La2MgZrO6 (P21/c); GW (G₀W₀@r2SCAN); quasiparticle weight at the valence band maximum 0.77; spectral weight of the quasiparticle peak at the CBM 0.80
ordered AgInTe0.5Se1.5 (C2); GW (G₀W₀@r2SCAN); quasiparticle weight at the valence band maximum 0.73; spectral weight of the quasiparticle peak at the CBM 0.77